Calculated properties

r2SCAN run on Ca₂BiO₆As (Cmc2₁) finished: vib. free energy (50 K) = 62 meV/atom, vib. free energy (100 K) = 60 meV/atom, vib. free energy (200 K) = 49 meV/atom, vib. free energy (298 K) = 30 meV/atom, vib. free energy (600 K) = -66 meV/atom, vib. free energy (1000 K) = -248 meV/atom
r2SCAN+U+rVV10 run on TiCsI₃ (C2/c) finished: vib. free energy (50 K) = 13 meV/atom, vib. free energy (100 K) = 2 meV/atom, vib. free energy (200 K) = -34 meV/atom, vib. free energy (298 K) = -83 meV/atom, vib. free energy (600 K) = -277 meV/atom, vib. free energy (1000 K) = -594 meV/atom
r2SCAN run on Al₃Fe₄Si (P4/mmm) finished: vib. free energy (50 K) = 50 meV/atom, vib. free energy (100 K) = 49 meV/atom, vib. free energy (200 K) = 39 meV/atom, vib. free energy (298 K) = 21 meV/atom, vib. free energy (600 K) = -75 meV/atom, vib. free energy (1000 K) = -261 meV/atom
r2SCAN+U run on double perovskite Ti₂MnCaO₆ (P4₂mc) finished: vib. free energy (50 K) = 65 meV/atom, vib. free energy (100 K) = 64 meV/atom, vib. free energy (200 K) = 56 meV/atom, vib. free energy (298 K) = 41 meV/atom, vib. free energy (600 K) = -43 meV/atom, vib. free energy (1000 K) = -209 meV/atom
r2SCAN+rVV10 run on SnSr₄Te₅ (I4) finished: vib. free energy (50 K) = 16 meV/atom, vib. free energy (100 K) = 8 meV/atom, vib. free energy (200 K) = -23 meV/atom, vib. free energy (298 K) = -66 meV/atom, vib. free energy (600 K) = -243 meV/atom, vib. free energy (1000 K) = -537 meV/atom
r2SCAN+rVV10 run on C₂H₈Li₂N₈O₈ (C2/c) finished: vib. free energy (50 K) = 169 meV/atom, vib. free energy (100 K) = 168 meV/atom, vib. free energy (200 K) = 162 meV/atom, vib. free energy (298 K) = 151 meV/atom, vib. free energy (600 K) = 93 meV/atom, vib. free energy (1000 K) = -27 meV/atom
r2SCAN run on CuHoS₂ (Pnma) finished: vib. free energy (50 K) = 32 meV/atom, vib. free energy (100 K) = 28 meV/atom, vib. free energy (200 K) = 8 meV/atom, vib. free energy (298 K) = -23 meV/atom, vib. free energy (600 K) = -159 meV/atom, vib. free energy (1000 K) = -399 meV/atom
r2SCAN+rVV10 run on Ba₂SiS₄ (Pnma) finished: vib. free energy (50 K) = 37 meV/atom, vib. free energy (100 K) = 33 meV/atom, vib. free energy (200 K) = 12 meV/atom, vib. free energy (298 K) = -19 meV/atom, vib. free energy (600 K) = -154 meV/atom, vib. free energy (1000 K) = -391 meV/atom
r2SCAN+rVV10 run on C₁₂H₂₄Cl₂CuMn₂N₄O₈ (P1̄) finished: vib. free energy (50 K) = 207 meV/atom, vib. free energy (100 K) = 206 meV/atom, vib. free energy (200 K) = 199 meV/atom, vib. free energy (298 K) = 188 meV/atom, vib. free energy (600 K) = 136 meV/atom, vib. free energy (1000 K) = 29 meV/atom
r2SCAN run on MnMgBiO₆ (P1̄) finished: vib. free energy (50 K) = 67 meV/atom, vib. free energy (100 K) = 66 meV/atom, vib. free energy (200 K) = 57 meV/atom, vib. free energy (298 K) = 42 meV/atom, vib. free energy (600 K) = -41 meV/atom, vib. free energy (1000 K) = -207 meV/atom
r2SCAN run on Mg₂AsN₃ (Cmc2₁) finished: vib. free energy (50 K) = 82 meV/atom, vib. free energy (100 K) = 81 meV/atom, vib. free energy (200 K) = 76 meV/atom, vib. free energy (298 K) = 64 meV/atom, vib. free energy (600 K) = -4 meV/atom, vib. free energy (1000 K) = -149 meV/atom
r2SCAN+rVV10 run on In₄CdAs₄Se (R3m) finished: vib. free energy (50 K) = 25 meV/atom, vib. free energy (100 K) = 19 meV/atom, vib. free energy (298 K) = -42 meV/atom, vib. free energy (600 K) = -196 meV/atom, vib. free energy (1000 K) = -460 meV/atom
r2SCAN run on BaLiBS₃ (P2₁/c) finished: vib. free energy (50 K) = 51 meV/atom, vib. free energy (100 K) = 48 meV/atom, vib. free energy (200 K) = 31 meV/atom, vib. free energy (298 K) = 6 meV/atom, vib. free energy (600 K) = -110 meV/atom, vib. free energy (1000 K) = -320 meV/atom
r2SCAN run on LiNbO3-type ZnGeO3 (R3c) finished: vib. free energy (50 K) = 71 meV/atom, vib. free energy (100 K) = 70 meV/atom, vib. free energy (200 K) = 62 meV/atom, vib. free energy (298 K) = 48 meV/atom, vib. free energy (600 K) = -31 meV/atom, vib. free energy (1000 K) = -191 meV/atom
r2SCAN run on LaFe2P2 (I4/mmm) finished: vib. free energy (50 K) = 40 meV/atom, vib. free energy (100 K) = 37 meV/atom, vib. free energy (200 K) = 22 meV/atom, vib. free energy (298 K) = -3 meV/atom, vib. free energy (600 K) = -121 meV/atom, vib. free energy (1000 K) = -336 meV/atom
r2SCAN+U run on Mg2VO4 (I41/amd) finished: vib. free energy (50 K) = 75 meV/atom, vib. free energy (100 K) = 74 meV/atom, vib. free energy (200 K) = 69 meV/atom, vib. free energy (298 K) = 57 meV/atom, vib. free energy (600 K) = -15 meV/atom, vib. free energy (1000 K) = -164 meV/atom
r2SCAN run on MnLa₆Ge₂S₁₄ (P3) finished: vib. free energy (50 K) = 35 meV/atom, vib. free energy (100 K) = 32 meV/atom, vib. free energy (200 K) = 14 meV/atom, vib. free energy (298 K) = -14 meV/atom, vib. free energy (600 K) = -141 meV/atom, vib. free energy (1000 K) = -370 meV/atom
r2SCAN run on SnRhPr (P6̄2m) finished: vib. free energy (50 K) = 20 meV/atom, vib. free energy (100 K) = 14 meV/atom, vib. free energy (200 K) = -12 meV/atom, vib. free energy (298 K) = -50 meV/atom, vib. free energy (600 K) = -211 meV/atom, vib. free energy (1000 K) = -485 meV/atom
r2SCAN run on V3B2 (P4/mbm) finished: vib. free energy (50 K) = 78 meV/atom, vib. free energy (100 K) = 78 meV/atom, vib. free energy (200 K) = 74 meV/atom, vib. free energy (298 K) = 63 meV/atom, vib. free energy (600 K) = -4 meV/atom, vib. free energy (1000 K) = -146 meV/atom
r2SCAN run on Ca2HfO4 (Pbca) finished: vib. free energy (50 K) = 59 meV/atom, vib. free energy (100 K) = 57 meV/atom, vib. free energy (200 K) = 47 meV/atom, vib. free energy (298 K) = 29 meV/atom, vib. free energy (600 K) = -63 meV/atom, vib. free energy (1000 K) = -242 meV/atom
r2SCAN run on Ga₂Co₃Y (P6/mmm) finished: vib. free energy (50 K) = 31 meV/atom, vib. free energy (100 K) = 28 meV/atom, vib. free energy (200 K) = 10 meV/atom, vib. free energy (298 K) = -19 meV/atom, vib. free energy (600 K) = -150 meV/atom, vib. free energy (1000 K) = -384 meV/atom
r2SCAN+U run on W₂NiMgO₈ (P1) finished: vib. free energy (50 K) = 75 meV/atom, vib. free energy (100 K) = 74 meV/atom, vib. free energy (200 K) = 66 meV/atom, vib. free energy (298 K) = 51 meV/atom, vib. free energy (600 K) = -29 meV/atom, vib. free energy (1000 K) = -189 meV/atom
r2SCAN run on Mg₂BN₂Cl (Pbca) finished: vib. free energy (50 K) = 83 meV/atom, vib. free energy (100 K) = 82 meV/atom, vib. free energy (200 K) = 73 meV/atom, vib. free energy (298 K) = 56 meV/atom, vib. free energy (600 K) = -27 meV/atom, vib. free energy (1000 K) = -190 meV/atom
r2SCAN run on Y2O2Se (P-3m1) finished: vib. free energy (50 K) = 49 meV/atom, vib. free energy (100 K) = 47 meV/atom, vib. free energy (200 K) = 35 meV/atom, vib. free energy (298 K) = 14 meV/atom, vib. free energy (600 K) = -90 meV/atom, vib. free energy (1000 K) = -285 meV/atom
r2SCAN run on Bi₂LuO₄I (P4/mmm) finished: vib. free energy (50 K) = 45 meV/atom, vib. free energy (100 K) = 41 meV/atom, vib. free energy (200 K) = 24 meV/atom, vib. free energy (298 K) = -3 meV/atom, vib. free energy (600 K) = -123 meV/atom, vib. free energy (1000 K) = -341 meV/atom
r2SCAN run on NaErO2 (C2/c) finished: vib. free energy (50 K) = 53 meV/atom, vib. free energy (100 K) = 51 meV/atom, vib. free energy (200 K) = 40 meV/atom, vib. free energy (298 K) = 20 meV/atom, vib. free energy (600 K) = -78 meV/atom, vib. free energy (1000 K) = -266 meV/atom
r2SCAN+rVV10 run on Sr₂OI₂ (Ibam) finished: vib. free energy (50 K) = 25 meV/atom, vib. free energy (100 K) = 18 meV/atom, vib. free energy (200 K) = -10 meV/atom, vib. free energy (298 K) = -48 meV/atom, vib. free energy (600 K) = -210 meV/atom, vib. free energy (1000 K) = -483 meV/atom
r2SCAN run on TaLiTeO₆ (R3) finished: vib. free energy (50 K) = 74 meV/atom, vib. free energy (100 K) = 73 meV/atom, vib. free energy (200 K) = 66 meV/atom, vib. free energy (298 K) = 53 meV/atom, vib. free energy (600 K) = -24 meV/atom, vib. free energy (1000 K) = -181 meV/atom
r2SCAN run on In₃Au₂PdSc₃ (P6̄2m) finished: vib. free energy (50 K) = 24 meV/atom, vib. free energy (100 K) = 19 meV/atom, vib. free energy (200 K) = -5 meV/atom, vib. free energy (298 K) = -41 meV/atom, vib. free energy (600 K) = -192 meV/atom, vib. free energy (1000 K) = -453 meV/atom